compound; symmetry; case; theory; MLIP harmonic C_V(298 K) [J/(mol K)]
BeLi2H4; Pc; -; a learned potential, harmonic, at constant volume, on a structure that the potential relaxed and DFT didn't; 82.6
InNi2Y; Fm-3m; -; a learned potential, harmonic, at constant volume, on a structure that the potential relaxed and DFT didn't; 96.0
VMnKO4; Pca21; -; a learned potential, harmonic, at constant volume, on a structure that the potential relaxed and DFT didn't; 135.8
CoNa4O4; P-421c; -; a learned potential, harmonic, at constant volume, on a structure that the potential relaxed and DFT didn't; 187.2
Nb2WGe2; P4/mbm; element: Ge; a learned potential, harmonic, at constant volume, on a structure that the potential relaxed and DFT didn't; 116.0
AlBe2AgS4; R3m; -; a learned potential, harmonic, at constant volume, on a structure that the potential relaxed and DFT didn't; 160.0
Au2Ba3; P4/mbm; -; a learned potential, harmonic, at constant volume, on a structure that the potential relaxed and DFT didn't; 123.5
Mg2Ir3Ge; P63/mmc; -; a learned potential, harmonic, at constant volume, on a structure that the potential relaxed and DFT didn't; 141.6
IrBiAs; P21/c; -; a learned potential, harmonic, at constant volume, on a structure that the potential relaxed and DFT didn't; 70.8
Bi2RuHf6; P-62m; element: Ru, at: L; a learned potential, harmonic, at constant volume, on a structure that the potential relaxed and DFT didn't; 218.7
Sn3Os2ReAs4; I4/mmm; element: Sn; a learned potential, harmonic, at constant volume, on a structure that the potential relaxed and DFT didn't; 235
KNa2PO4; Pnma; -; PET-MAD, harmonic, at constant volume, on a structure that the potential relaxed and DFT didn't; 150.4
CuTb3GeO7; P63; -; a learned potential, harmonic, at constant volume, on a structure that the potential relaxed and DFT didn't; 239
CsBi5S8; C2/m; -; a learned potential, harmonic, at constant volume, on a structure that the potential relaxed and DFT didn't; 333
CsI2Br; Pnma; -; a learned potential, harmonic, at constant volume, on a structure that the potential relaxed and DFT didn't; 98.4
In2TcZr2Li; P4/mmm; -; a learned potential, harmonic, at constant volume, on a structure that the potential relaxed and DFT didn't; 140.4
La2Nb3Ge4; Pnma; element: Ge; a learned potential, harmonic, at constant volume, on a structure that the potential relaxed and DFT didn't; 211.5
Ir3Hf3Ge2Si; P-62m; -; a learned potential, harmonic, at constant volume, on a structure that the potential relaxed and DFT didn't; 209.7
AlGdO3; R-3c; -; a learned potential, harmonic, at constant volume, on a structure that the potential relaxed and DFT didn't; 90.5
Hf2LiCsS5; Cm; -; a learned potential, harmonic, at constant volume, on a structure that the potential relaxed and DFT didn't; 203.4
SnRh2; Pnma; element: Sn; a learned potential, harmonic, at constant volume, on a structure that the potential relaxed and DFT didn't; 71.1
Nb3Co3Sb4; I-43d; element: Sb; a learned potential, harmonic, at constant volume, on a structure that the potential relaxed and DFT didn't; 234
Cu4Ni5O9; C2/m; -; PET-OMat, harmonic, at constant volume, on a structure that the potential relaxed and DFT didn't; 371
Mo2SrN2; R-3m; element: Mo; a learned potential, harmonic, at constant volume, on a structure that the potential relaxed and DFT didn't; 103.0